monoclinic La$_{6}$SbP$_{2}$S$_{3}$ (space group C2/m) / r2SCAN+rVV10 / calculated energy gap 0.00 eV
orthorhombic Bi$_{2}$TeO$_{6}$ (space group Cmce) / GW (G0W0 from r2SCAN) / calculated energy gap 3.21 eV
rhombohedral Sr$_{3}$In$_{2}$(SeO$_{3}$)$_{6}$ (space group R-3c) / r²SCAN / calculated energy gap 4.35 eV
hexagonal YRh$_{2}$Ga$_{3}$ (space group P6/mmm) / HSE06 / calculated energy gap 0.00 eV
orthorhombic Lu$_{2}$SeO$_{5}$ (space group Aem2) / PBEsol / calculated energy gap 2.95 eV
Mg0.938Mn0.062Te (space group P63mc), random alloy / HSE06 / calculated energy gap 3.35 eV
monoclinic ordered Ge0.5Sn0.5Te0.25S0.25Se0.5 (space group Cm), at 1 GPa / TPSS / calculated energy gap 0.34 eV
trigonal Hf$_{2}$ZrCN$_{2}$ (space group P3m1), [11-20] axis strained uniaxially by +3% / HSE12s / calculated energy gap 0.00 eV
triclinic H$_{3}$BOF$_{4}$ (space group P-1), at a pressure of 3 GPa / HSE06+D3(BJ) / calculated energy gap 10.62 eV
half-Heusler ZrRuTe / HSE06 / calculated energy gap 1.82 eV
monoclinic Sb$_{2}$O$_{2}$(SO$_{4}$) (space group C2/c) / HSE06 / calculated energy gap 4.41 eV
trigonal Zr$_{6}$N (space group P-31m) / WC / calculated energy gap 0.00 eV